Simulation summary

monoclinic SnHPO4 (tin(II) hydrogen phosphate) (space group P21/c, #14) by r²SCAN+rVV10 → in-plane effective electron mass m*_e,∥ 0.68 m0, density of states effective mass for electrons 0.78 m0, conduction-band effective DOS at room temperature 1.7e+19 per cm³, energy distance from the lowest conduction band to the next 0.21 eV, m_h* 1.3 m0, m_h* (∥ layers) 1.6 m0
Cs2HfCl2I4 (space group C2/m) by DFT (PBEsol) (remark: doubtful) → electron effective mass m* 1.31 m0
Sc2Mg2Pd3 (space group R-3m) by r2SCAN meta-GGA → modulus of rigidity 33.2 GPa, elastic modulus 88.3 GPa, ν 0.33, mass density 5.80 g/cm3, bulk modulus −V(∂P/∂V) 86.8 GPa, universal anisotropy 0.63
orthorhombic Cd2ZnTe3 (space group Immm, #71) by AM05 → calculated energy gap 0.00 eV
triclinic Na2HfSi2O7 (space group P-1, #2), hafnium-on-sodium antisite defect (Hf(Na)), Wyckoff 2i, x = 0.26, y = 0.15, z = 0.51, growth conditions giving the defect its lowest formation energy by r²SCAN with HSE06 band edges (remark: further charges may be stable) → energy of formation for net charge -3 with the electron chemical potential at the VBM 24.28 eV
monoclinic FeScSb2O6 (space group P21/c, #14) by r²SCAN+U+rVV10 → mass density 5.99 g/cm3, energy above the lowest-energy combination of other phases 168 meV atom⁻¹
epsilon-diiron nitride (space group P-31m, #162) by r²SCAN + spin-orbit coupling → MAE/V 1.05 MJ/m³, magnetocrystalline anisotropy energy 0.099 meV per magnetic atom, μ₀H_K 3.6 T, dimensionless magnetic hardness (κ) 1.57, upper limit of the energy product 106 kJ/m³, magnetization due to electron spin 0.73 T [measured: Fe2N (ζ, Pbcn): saturation moment per atom 0.033 μB (0 K)]
Y4CuTe (space group Pnma) by r2SCAN meta-GGA → N(E_F) 0.72 per eV per atom
cubic Ti3MnPt12 (space group Im-3m, #229), in the MnCr3Pt12 lattice by MACE-MPA-0 (machine-learned potential) → G_VRH 114.3 GPa, aggregate Young's modulus Y (VRH) 299.9 GPa, stiffness matrix element C11 382.6 GPa, stiffness matrix element C12 207.2 GPa, stiffness matrix element C44 136.5 GPa, VRH Poisson's ratio 0.312
AcAgHg2F8 (space group I-4m2) by r2SCAN meta-GGA → minimum Hg–F interatomic distance 2.42 Å, minimum Ac–F interatomic distance 2.50 Å, minimum Ag–F interatomic distance 2.55 Å
LaAu3Si (space group I4mm) by r2SCAN meta-GGA → N_5d(E_F) of La in states/(eV·La atom) 0.95, N_4f(E_F) of La in states/(eV·La atom) 0.098, N_5d(E_F) of Au in states/(eV·Au atom) 0.11, N_3p(E_F) of Si in states/(eV·Si atom) 0.46
triclinic GdVO3 (space group P-1, #2) by r²SCAN+U → bulk modulus B_0 161 GPa